r2SCAN meta-GGA run on Mg5Zr (space group P4/mmm, no. 123) (remark: metallic, and in good metals electrons carry most of the heat) finished: Pugh's ratio B/G = 1.63, vl = 5.75 km/s, transverse speed of sound = 3.34 km/s, Debye sound velocity vD = 3.71 km/s, TD = 392 K, minimum phonon thermal conductivity = 0.87 W/(m·K)